crystal & space group & functional & unit cell volume (Z = 1) [Å³] \\
\hline
SnHgS$_{2}$ & P3m1, trigonal & r2SCAN & 112.0 \\